BaAl [P63/mmc] | r2SCAN+rVV10 | permittivity at 633 nm (ε1) -2.3 | permittivity at 633 nm (ε2) 14
BaMg4In2 [R-3m] | r²SCAN | permittivity at 633 nm (ε1) -3.0 | permittivity at 633 nm (ε2) 29
LaTa2Al4 [I4/mmm] | r²SCAN | permittivity at 633 nm (ε1) 4.4 | permittivity at 633 nm (ε2) 19
LaScPt [P4/nmm] | r²SCAN | permittivity at 633 nm (ε1) -3.1 | permittivity at 633 nm (ε2) 20
Y6Bi5Se [C2/m] | r2SCAN+rVV10 | permittivity at 633 nm (ε1) 11 | permittivity at 633 nm (ε2) 12
YIrAl4Si2 [P4/mmm] | r²SCAN | permittivity at 633 nm (ε1) -0.51 | permittivity at 633 nm (ε2) 25
YIrSn [Pnma] | r²SCAN | permittivity at 633 nm (ε1) 2.5 | permittivity at 633 nm (ε2) 11
CrPd3 [I4/mmm] | r²SCAN | permittivity at 633 nm (ε1) -10 | permittivity at 633 nm (ε2) 16
Hg2PaCl5 [I4/mmm] | r2SCAN+rVV10 | permittivity at 633 nm (ε1) 1.7 | permittivity at 633 nm (ε2) 0.16
HfTcRhSn [F-43m] | r²SCAN | permittivity at 633 nm (ε1) 15 | permittivity at 633 nm (ε2) 25
ordered Hf0.6Zr0.4 [Cmcm] | r²SCAN | permittivity at 633 nm (ε1) 1.7 | permittivity at 633 nm (ε2) 27
AuP3 [Pmmn] | r²SCAN | permittivity at 633 nm (ε1) 14 | permittivity at 633 nm (ε2) 7.7
SrLa2Bi9 [P4/mmm] | r2SCAN+rVV10 | permittivity at 633 nm (ε1) -18 | permittivity at 633 nm (ε2) 23
ZrAgZnSn [Pmmm] | r²SCAN | permittivity at 633 nm (ε1) 8.6 | permittivity at 633 nm (ε2) 19
CaMg4Cu2 [P42/mnm] | r²SCAN | permittivity at 633 nm (ε1) -21 | permittivity at 633 nm (ε2) 13
MoBi2S [C2/m] | r2SCAN+rVV10 | permittivity at 633 nm (ε1) 7.9 | permittivity at 633 nm (ε2) 26
La3RhPd2In3 [P-62m] | r²SCAN | permittivity at 633 nm (ε1) -0.80 | permittivity at 633 nm (ε2) 14
Ag8Zn4Bi [I4/mmm] | r²SCAN | permittivity at 633 nm (ε1) -7.9 | permittivity at 633 nm (ε2) 29
Y4GeS3 [R-3m] | r²SCAN | permittivity at 633 nm (ε1) -0.85 | permittivity at 633 nm (ε2) 6.7
Ta5Nb4In2 [C2/m] | r²SCAN | permittivity at 633 nm (ε1) -1.6 | permittivity at 633 nm (ε2) 24
ScZr2SnC [P4/mmm] | r²SCAN | permittivity at 633 nm (ε1) 5.6 | permittivity at 633 nm (ε2) 21
Y2NiP [Amm2] | r²SCAN | permittivity at 633 nm (ε1) 5.5 | permittivity at 633 nm (ε2) 16
Y2Co3Ni [R-3m] | r²SCAN | permittivity at 633 nm (ε1) -1.8 | permittivity at 633 nm (ε2) 21
Sr2Au3GaAl4 [P-4m2] | r²SCAN | permittivity at 633 nm (ε1) -13 | permittivity at 633 nm (ε2) 16